Q: What does r2SCAN+rVV10 shifted to the HSE06 gap give for AuAsO₂ (space group No. 5)?
A: The computed energy difference ΔE (absorption onset minus band gap) is 0.00 eV, the photon energy hν at the 10 per micron onset of direct absorption is 2.62 eV, the direct absorption coefficient at 589 nm is 0.00 per μm and the η_max of an ideal 0.5 μm thick solar cell (direct transitions only) is 15.7 %.

Task: estimate the r2SCAN+U shifted to the HSE06 gap result for Mn₄La₃CaO₁₀ (space group No. 7).
Answer: computed energy difference ΔE (absorption onset minus band gap) 0.20 eV, photon energy hν at the 10 per micron onset of direct absorption 2.01 eV and η_max of an ideal 0.5 μm thick solar cell (direct transitions only) 19.7 %